compound  space group  theory  cell volume (hexagonal axes) [Å³]  number of atoms in the cell
PtSe2  R-3m  r²SCAN+rVV10  204.6  9